First-principles data

Zn₃GaN₄ (P-43m, #215) by RPA@r²SCAN → ΔE_mix vs. F-43m ZnN and F-43m GaN -1.167 meV per atom